First-principles data

[DFT-r2SCAN] B2GeO8Tb2 (No. 60): lattice vibrational entropy at 50 K = 13 J/(mol K), lattice vibrational entropy at 100 K = 48 J/(mol K), lattice vibrational entropy at 200 K = 127 J/(mol K), lattice vibrational entropy at 298 K = 199 J/(mol K), lattice vibrational entropy at 600 K = 372 J/(mol K), lattice vibrational entropy at 1000 K = 523 J/(mol K)